tetragonal HfMoGa (I4mm) by HSE12s+SOC -> volume 17.2 Å³ per atom
tetragonal La<sub>5</sub>YS<sub>8</sub> (I-4) by r²SCAN+rVV10 -> volume 23.1 Å³ per atom